Calculated properties

compound & symmetry & method & result \\
\hline
tetragonal W$_2$IrNi & No. 123 & r2SCAN & lowest q = 0 optical phonon frequency ν$_{opt}$ (minus sign if imaginary) 110.5 1/cm; average linear CTE at 300 K 6.843 ppm/K; overall Grueneisen parameter (T = 300 K) 2.238; C$_p$ at 300 K 98.92 J/(mol K); S_298.15 142.52 J/(mol K) \\
monoclinic FrFeP & No. 12 & r²SCAN+rVV10 & energy above the convex hull 5 meV per atom; density of states at the Fermi energy 0.57 per eV per atom; bare linear specific-heat coefficient γ$_b$ 3.99 mJ/(mol K²); calculated density 5.36 g cm⁻³; SOC-corrected formation energy -0.391 eV atom⁻¹ \\
triclinic C$_{10}$H$_{12}$Br$_2$CuN$_4$O$_2$ & No. 2 & r²SCAN+rVV10 & C$_V$,m at 50 K 90 J/(mol K); C$_V$,m at 100 K 167 J/(mol K); C$_V$,m at 200 K 251 J/(mol K); C$_V$,m at 298 K 319 J/(mol K); C$_V$,m at 600 K 493 J/(mol K); C$_V$,m at 1000 K 614 J/(mol K) \\
α-Zr$_2$N$_2$S & - & r2SCAN & vibrational entropy at 50 K 4.0 J/(mol K); vibrational entropy at 100 K 21.0 J/(mol K); vibrational entropy at 200 K 62.0 J/(mol K); vibrational entropy at 298 K 97.5 J/(mol K); vibrational entropy at 600 K 173.0 J/(mol K); vibrational entropy at 1000 K 234.0 J/(mol K) \\